Computed values

B2 OsAl / r2SCAN meta-GGA / tensile strain at maximum stress 14 % / theoretical tensile strength along c 24.2 GPa
MgCr2O4 (Fd-3m) / r2SCAN meta-GGA / tensile strain at maximum stress 28 % / theoretical tensile strength along a cube axis 41.7 GPa
UPd2Al3 (P6/mmm) / r2SCAN meta-GGA / tensile strain at maximum stress 24 % / theoretical tensile strength along c 24.33 GPa
MoP (P-6m2) / r2SCAN meta-GGA / tensile strain at maximum stress 36 % / theoretical tensile strength along c 51.7 GPa